Calculated properties

CaMn4O8 (space group R-3m); r2SCAN+U; interband onset: 0.99 eV; sunlight absorbed by an opaque piece: 82 %; daylight through a 10 nm film: 89 %; width of hyperbolic range: 0.00 eV; mean interband ε2 from 800 to 2500 nm: 1.1
Y2CH2 (space group P-3m1); DFT-r2SCAN; interband onset: 0.85 eV; sunlight absorbed by an opaque piece: 69 %; daylight through a 10 nm film: 50 %; width of hyperbolic range: 0.00 eV; mean interband ε2 from 800 to 2500 nm: 3.6
Ga5P3Te3 (space group Pmm2); r2SCAN+rVV10; interband onset: 1.64 eV; sunlight absorbed by an opaque piece: 66 %; daylight through a 10 nm film: 47 %; width of hyperbolic range: 0.00 eV; mean interband ε2 from 800 to 2500 nm: 0.52
ordered In2Se2.5S0.5 (space group C2/m); r2SCAN+rVV10; interband onset: 0.54 eV; sunlight absorbed by an opaque piece: 68 %; daylight through a 10 nm film: 55 %; width of hyperbolic range: 0.00 eV; mean interband ε2 from 800 to 2500 nm: 2.3
Ti2N2S (space group P63/mmc); DFT-r2SCAN; interband onset: 1.10 eV; sunlight absorbed by an opaque piece: 61 %; daylight through a 10 nm film: 32 %; width of hyperbolic range: 0.00 eV; mean interband ε2 from 800 to 2500 nm: 0.94
Bi2Co2O7 (space group Fd-3m); r2SCAN+U; interband onset: 0.93 eV; sunlight absorbed by an opaque piece: 63 %; daylight through a 10 nm film: 61 %; mean interband ε2 from 800 to 2500 nm: 7.6